Computed values

Ni3Pt2Cu3 (space group Pmmm); DFT-r2SCAN; G: 75.0 GPa; Young's modulus: 200 GPa; Poisson ratio: 0.34; crystal density: 12.9 g/cm3; bulk modulus: 204 GPa; elastic anisotropy (universal index): 1.1
Al9Rh2 (space group No. 14); DFT-r2SCAN; total magnetic moment per atom: 0.00 μB/atom
Ge2TiW (space group No. 187); r2SCAN+SOC; formation energy from the elements: -0.08 eV per atom
Co2GaNi2 (space group No. 166); DFT-r2SCAN; bulk modulus K: 187 GPa
P-62m Pd2Si (11-21)/Cmc21 Si2N2O (100) interface; r2SCAN+rVV10 with HSE06 band edges (remark: this method failed a lab check: a barrier's change between two metals on one substrate); Φ_Bn: 3.95 eV; Φ_Bp: 2.70 eV
BaMg4Sn8 (space group No. 139); DFT-r2SCAN; Ba 5d partial density of states at the Fermi level per eV per Ba atom: 0.59; Sn 5s partial density of states at the Fermi level per eV per Sn atom: 0.099; Sn 5p partial density of states at the Fermi level per eV per Sn atom: 0.46
AgAsMgO4 (space group No. 82), N substitutional on O (NO); r2SCAN with HSE06 band edges (remark: further charges may be stable); ZPL energy for electron capture by the 0 charge state: 1.19 eV; Franck-Condon shift d_FC for capture of an electron by a center of charge 0: 0.81 eV; ⟨ħω⟩ (e⁻ capture, initial q = 0): 64 meV; lower limit on the Huang–Rhys factor for electron capture by a center of charge 0: 12.6; classical ΔE_b for nonradiative electron capture at charge 0: 0.04 eV
S2Se (space group No. 1), Ga substitutional on Se (GaSe) (site 1 of 2), 1 in 12; TM (remark: doubtful: it includes the strain energy of another functional's geometry); substitution energy E_sub: 0.28 eV
BaCmSi4N7 (space group No. 186); DFT-r2SCAN; formation energy from the elements: -1.38 eV per atom
AgP15 (space group P-1), Ge on P's site; r2SCAN+rVV10, against HSE06's band edges; defect acceptor level above the valence band edge: 0.68 eV; trap depth of the deepest defect level, relative to the nearest band edge: 0.68 eV; defect luminescence band maximum: 0.86 eV; classical barrier for nonradiative carrier capture: 1.67 eV
In2PdPtTi2 (space group No. 187); DFT-r2SCAN; elastic constant C11: 240 GPa; elastic constant C12: 148 GPa; elastic constant C13: 75.6 GPa; elastic constant C33: 201 GPa; elastic constant C44: 31.7 GPa
Cr5Sb4 (space group I4/m); DFT-r2SCAN; cell volume per atom: 20.8 Å^3/atom
Ca2Cl9Cs3Pu (space group No. 164); r2SCAN+U; energy above hull (E_hull): 4 meV per atom; crystal density: 3.48 g/cm3
BiInMg3 (space group No. 63); r2SCAN+rVV10; nearest-neighbour Mg–Bi distance: 3.03 Å; nearest-neighbour Mg–In distance: 3.06 Å
TaNi3 contact on 6H-SiC (000-1); DFT-r2SCAN; interfacial energy per unit area (γ_int): 1.40 J m⁻²
Ba3Pd4P4 (space group C2/m); DFT-r2SCAN; bare Drude plasma energy: 3.09 eV; smallest principal Drude plasma energy ħω_p: 2.57 eV; ħω of the lowest plasmon: 12.31 eV; solar absorptance α_s (opaque): 56 %; daylight transmission at 10 nm thickness: 54 %; width of the hyperbolic frequency range: 0.04 eV
Co2ZnGa (space group P4/mmm); DFT-r2SCAN; volume dependence of the magnetic moment, ∂ln m/∂ln V: 2.68; bulk modulus: 144 GPa
CuMn2Pt3 (space group No. 47); DFT-r2SCAN; elastic constant C44: 108 GPa; elastic constant C55: 64.0 GPa; elastic constant C66: 112 GPa
C2NbTa (space group No. 59); MACE-MPA-0 (machine-learned potential); Voigt–Reuss–Hill shear modulus: 198.1 GPa; isotropic Young's modulus in the Voigt–Reuss–Hill (VRH) scheme: 501.2 GPa; VRH Poisson's ratio: 0.265; longitudinal acoustic velocity (polycrystalline average): 7.532 km/s; speed of sound (shear waves, polycrystal): 4.260 km/s; Debye temperature Θ_D from the average sound velocity: 628.0 K
CaCuGe3Sr (space group No. 69); DFT-r2SCAN; Ca quadrupolar coupling magnitude: 0.050 MHz; highest NQR transition frequency for Ca: 0.010 MHz; electric field gradient V_zz at Cu: 4.13 ×10²¹ V/m²; (V_xx − V_yy)/V_zz at the Cu site: 0.02; Cu quadrupolar coupling magnitude: 22.0 MHz; highest NQR transition frequency for Cu: 11.0 MHz
Ca2MgRh5Si2 (space group No. 127); DFT-r2SCAN; D(E_F): 0.37 per eV per atom
Nb2Mn3Ge (space group R-3m); DFT-r2SCAN; largest local spin moment inside an integration sphere: 2.95 μ_B
AgCuCdSiSe4 (space group I-4), electrons; r2SCAN + spin-orbit coupling (remark: The undoped crystal's own electrons and holes change the coefficient by 10 μV/K or more up to 10¹⁸ per cm³ at 900 K, and the second set's often at heavier doping and lower temperature too. Those values hang on the gap, and on giving electrons and holes the same relaxation time. r2SCAN usually makes a gap too narrow. HSE06 gives these bands a gap of 1.32 eV); thermopower S with 1e+18 carriers/cm³ at 600 K: -311 μV K⁻¹; thermopower S with 1e+19 carriers/cm³ at 600 K: -140 μV K⁻¹; thermopower S with 1e+20 carriers/cm³ at 600 K: -48 μV K⁻¹
CoGaAl2 (space group Cmcm); DFT-r2SCAN; G: 70.7 GPa; Young's modulus: 177 GPa; Poisson ratio: 0.25; crystal density: 5.48 g/cm3; bulk modulus: 117 GPa; elastic anisotropy (universal index): 0.68